HfNiCuSi2 [P4/nmm]; r2SCAN; volume of the conventional unit cell (Z = 2) 137.0 Å³
Ca3FeO4 [R-3m]; r2SCAN+U; volume of the conventional unit cell (hexagonal axes) 305.3 Å³; number of atoms in the cell 24
Ru [Im-3m]; PBEsol; volume of the conventional unit cell (2 atoms) 27.45 Å³
MoReS2Se2 [Cm]; PBE+D3(BJ); volume of the conventional unit cell (Z = 2) 219.2 Å³
L12 Pt3Ni; N12; volume of the conventional unit cell (4 atoms) 56.26 Å³
Ba6SiN2Te [P-6m2]; MACE-MPA-0 (machine-learned potential); volume of the conventional unit cell 320.5 Å³; number of atoms in the cell 10
TiFe3C [Pm-3m]; r2SCAN; volume of the conventional unit cell 56.15 Å³; number of formula units Z 1
Gd8AuGa7O24 [P-1]; r2SCAN; volume of the conventional unit cell 462.8 Å³; number of formula units Z 1; volume per atom 11.57 Å³
Pd4GaSi3 [R3]; r2SCAN+rVV10; volume of the conventional unit cell (hexagonal axes) 337.2 Å³; number of atoms in the cell 24; volume per atom 14.05 Å³
Li2Pd [I4/mmm]; PBEsol; volume of the conventional unit cell 82.26 Å³; number of atoms in the cell 6; volume per atom 13.71 Å³
Hf3AlN [Cmcm]; PET-OMAD-S (machine-learned potential); volume of the conventional unit cell 327.4 Å³; number of atoms in the cell 20
Cd2HgF6 [Immm]; PET-MAD-S 1.6 (machine-learned potential); volume of the conventional unit cell 241.3 Å³; number of atoms in the cell 18